Computed values

compound, symmetry, method, result
PdNi, Pm-3m, PBE, unit cell volume (Z = 1) 26.58 Å³
hexagonal MnNiGa, P6₃/mmc, PBEsol, volume of the conventional unit cell (Z = 2) 72.75 Å³
trigonal HgB₂C₈N₈, P3̄m1, PET-MAD-S 1.6+D3(BJ) (machine-learned potential), unit cell volume 318.7 Å³; number of atoms in the cell 19
cubic MgTaRhIr, F4̄3m, r2SCAN, cell volume 245.8 Å³; number of atoms in the cell 16; volume per atom 15.36 Å³
orthorhombic Ba₂MgFe₄Si₄, Cmcm, PBE, volume of the unit cell 815.8 Å³; number of formula units Z 4; volume per atom 18.54 Å³
BaSrPdO3, Imm2, PBEsol, unit cell volume (Z = 2) 193.1 Å³
triplite-type Co₂(PO₄)F, -, r2SCAN+U, cell volume 713.0 Å³; number of formula units Z 8
tetragonal Al₅As₄Sb, I4̄, GFN1-xTB (tight binding), unit cell volume (20 atoms) 446.9 Å³
hexagonal InGaSe₂, P6̄m2, PBE+D3(BJ), cell volume V 214.7 Å³; number of atoms in the cell 8
monoclinic CdGa₂Se₂Te₂, C2, SCAN+rVV10, cell volume 403.3 Å³; number of formula units Z 2
triclinic NaInGeSe₄, P1, r2SCAN+rVV10, unit cell volume 606.7 Å³; number of formula units Z 3; volume per atom 28.89 Å³
AuBi4, P4/nbm, PBEsol, unit cell volume (10 atoms) 286.3 Å³
NaLiTa2O6, R3, SevenNet-l3i5 (machine-learned potential), "unit cell volume (hexagonal axes, 30 atoms) 351.0 Å³"
Hf2Te, P-3m1, r2SCAN+D4, conventional cell volume 70.71 Å³; number of atoms in the cell 3
rhombohedral potassium hexafluoroarsenate (KAsF₆), R3̄m, r2SCAN, volume of the conventional unit cell (hexagonal axes) 337.0 Å³; number of atoms in the cell 24
orthorhombic LaScS₃, Cmcm, PBEsol, cell volume (Z = 4) 428.1 Å³